## Ga3NPAs (space group P3m1)
GGA-PBEsol results
cell volume: 109.2 Å³
number of formula units Z: 1

## CuCd2ScTe4 (space group Aem2)
HSE results
volume of the conventional unit cell (Z = 4): 1058 Å³

## RbBaSb (space group P6₃/mmc)
MACE-MPA-0 (machine-learned potential) results
unit-cell volume: 244.1 Å³
number of atoms in the cell: 6
volume per atom: 40.69 Å³

## Li₂TaVO₆ (space group R3)
PET-OMat-S+D3(BJ) (machine-learned potential) results
conventional cell volume (hexagonal axes, 30 atoms): 299.1 Å³
volume per atom: 9.969 Å³

## PbZnS₂ (space group P3m1)
rev-vdW-DF2 results
cell volume V: 186.2 Å³
number of formula units Z: 2

## In₃GaP₃Bi (space group Cm)
GGA-PBEsol results
cell volume V: 425.5 Å³
number of formula units Z: 2

## orthorhombic inverse perovskite Ca₃GeO (space group Pnma)
r²SCAN results
cell volume (20 atoms): 417.4 Å³

## 1T-GeTe₂
BEEF-vdW results
unit cell volume (Z = 1): 87.16 Å³
volume per atom: 29.05 Å³

## Ba2ZnV2O8 (space group P21/c)
r2SCAN+U results
conventional cell volume (52 atoms): 791.4 Å³

## Zn₄Se₂TeS (space group Amm2)
GGA-PBEsol results
unit cell volume: 367.1 Å³
number of formula units Z: 2

## Hf2Pt2GaBi (space group I-42d)
r2SCAN+D3(BJ)-ATM results
volume of the conventional unit cell (Z = 4): 500.8 Å³

## SnGeSiO₆ (space group P2)
rigid-ion Morse (force field) results
cell volume V: 161.9 Å³
number of atoms in the cell: 9

## Ge₅Te₆ (space group C2/c)
HSEsol results
unit cell volume (44 atoms): 1302 Å³

## Fe₂PtNi₉ (space group P4/mmm)
GGA-PBEsol results
cell volume V (Z = 1): 131.4 Å³

## α-cristobalite SiO₂ (space group P4₁2₁2)
r2SCAN0 results
unit cell volume: 172.8 Å³
number of atoms in the cell: 12
volume per atom: 14.40 Å³

## tetragonal AgGaS₂
LDA results
unit cell volume: 328.3 Å³
number of atoms in the cell: 16
volume per atom: 20.52 Å³

## CuCdS₂ (space group C2/m)
WC results
unit cell volume (Z = 2): 147.5 Å³

## Hg₂CdTe₃ (space group C2)
PET-MAD-S 1.6 (machine-learned potential) results
cell volume V (Z = 2): 398.9 Å³

## Y2ScZrO (space group P4/mmm)
r²SCAN results
unit-cell volume (Z = 1): 108.8 Å³

## VZrCN (space group R3m)
GGA-PBEsol results
volume of the conventional unit cell (hexagonal axes): 124.8 Å³
number of atoms in the cell: 12
volume per atom: 10.40 Å³

## TiNi₆Si₄ (space group P6̄m2)
HSE12s results
unit cell volume (Z = 1): 126.7 Å³

## Ba₂TiSe₄ (space group I4/mmm)
r2SCAN+rVV10 results
unit-cell volume: 400.8 Å³
number of formula units Z: 2
volume per atom: 28.63 Å³

## CdMg₅Te₆ (space group C2)
LDA results
volume of the conventional unit cell (Z = 2): 617.0 Å³

## TaV5C6 (space group C2/m)
GGA-PBEsol results
conventional cell volume: 219.5 Å³
number of formula units Z: 2
volume per atom: 9.148 Å³